GGA-PBE predicts that ErMn6Sn4Ge2 (P6/mmm) has a unit cell volume of 214.6 Å³, a number of atoms in the cell of 13 and a volume per atom of 16.51 Å³. HSE predicts that rhombohedral Cs4CdIn2Cl12 (R-3m) has a unit cell volume (hexagonal axes, Z = 3) of 1773 Å³. r²SCAN gives tetragonal La4Sn2Sb (I-42d) a unit cell volume of 943.0 Å³ and a number of formula units Z of 4. rev-vdW-DF2 gives TiAg (P4/mmm) a unit cell volume of 33.22 Å³, a number of formula units Z of 1 and a volume per atom of 16.61 Å³. r²SCAN gives monoclinic Cu2CdSnSSe3 (Cm) a unit cell volume of 378.7 Å³, a number of atoms in the cell of 16 and a volume per atom of 23.67 Å³. r²SCAN predicts that orthorhombic HfOBr2 (Imm2) has a unit cell volume of 205.6 Å³ and a number of formula units Z of 2. PET-OMat-S (machine-learned potential) predicts that B20 NiSi (P213) has a unit cell volume of 91.42 Å³, a number of formula units Z of 4 and a volume per atom of 11.43 Å³. GGA-PBEsol gives orthorhombic Sc2Ni2Ge (Immm) a unit cell volume (10 atoms) of 153.4 Å³. r²SCAN predicts that tetragonal Zr3Nb5Cu4 (P4/mmm) has a unit cell volume of 205.1 Å³ and a number of formula units Z of 1. MACE-MPA-0 (machine-learned potential) predicts that hexagonal LiLa2ZnTl2 (P-6m2) has a unit cell volume of 156.6 Å³ and a number of formula units Z of 1. GGA-PBEsol gives trigonal Be4Zn2Se5Te (P3m1) a unit cell volume (12 atoms) of 235.2 Å³ and a volume per atom of 19.60 Å³. r²SCAN predicts that cubic RuSeS (P213) has a unit cell volume (12 atoms) of 195.5 Å³. AM05 predicts that LaZrPd2Sb2 (P-3m1) has a unit cell volume (Z = 1) of 130.8 Å³ and a volume per atom of 21.80 Å³. GGA-PBEsol gives CaMg2Cd2 (I4/mmm) a unit cell volume (10 atoms) of 250.0 Å³. GGA-PBEsol predicts that LiNbO3-type ZnSnO3 (R3c) has a unit cell volume (hexagonal axes) of 339.5 Å³ and a number of atoms in the cell of 30. GFN1-xTB (tight binding) predicts that B3 aluminum phosphide has a unit cell volume (8 atoms) of 172.0 Å³. GGA-PBEsol gives tetragonal LuB2C2 (P4/mbm) a unit cell volume of 94.80 Å³ and a number of atoms in the cell of 10. AM05 predicts that rhombohedral BiTlF6 (R-3) has a unit cell volume (hexagonal axes, Z = 3) of 438.1 Å³. r²SCAN predicts that tetragonal K2MoO3F (I4mm) has a unit cell volume (Z = 2) of 206.8 Å³. GGA-PBEsol gives orthorhombic Ba2AuSbSe4 (Pmmm) a unit cell volume of 240.4 Å³ and a number of formula units Z of 1. GFN1-xTB (tight binding) gives orthorhombic RuCo3Si8 (Cmmm) a unit cell volume of 345.0 Å³, a number of atoms in the cell of 24 and a volume per atom of 14.37 Å³. LDA gives orthorhombic K2PdTe2 (Immm) a unit cell volume (Z = 2) of 299.0 Å³. GGA-PBEsol predicts that rhombohedral HgAl4P4Te (R3m) has a unit cell volume (hexagonal axes) of 677.3 Å³ and a number of formula units Z of 3. HSE predicts that tetragonal CaRuNiGa2 (I-4m2) has a unit cell volume of 176.8 Å³, a number of formula units Z of 2 and a volume per atom of 17.68 Å³. PBEsol+SOC predicts that TlAs (Pm-3m) has a unit cell volume (Z = 1) of 46.13 Å³. MACE-MPA-0 (machine-learned potential) gives trigonal Sn2GeSe3 (P-3m1) a unit cell volume of 155.2 Å³, a number of atoms in the cell of 6 and a volume per atom of 25.86 Å³. OFR2 gives tetragonal BaCu2Bi2 (P4/nmm) a unit cell volume (Z = 2) of 247.4 Å³ and a volume per atom of 24.74 Å³. GGA-PBEsol gives rhombohedral YNi4Ga2Al (R-3m) a unit cell volume (hexagonal axes, 24 atoms) of 335.5 Å³ and a volume per atom of 13.98 Å³. rev-vdW-DF2 gives rhombohedral Pb2TeI2 (R-3m) a unit cell volume (hexagonal axes) of 590.4 Å³ and a number of formula units Z of 3. r²SCAN predicts that tetragonal Sr2AlIrAsO3 (P4/nmm) has a unit cell volume of 240.5 Å³, a number of atoms in the cell of 16 and a volume per atom of 15.03 Å³. PET-MAD-S 1.6+D3(BJ) (machine-learned potential) predicts that monoclinic Mg4PAsI2 (P2/m) has a unit cell volume (8 atoms) of 189.7 Å³. GGA-PBEsol predicts that tetragonal LiAg2NbS4 (P-42m) has a unit cell volume (8 atoms) of 209.7 Å³.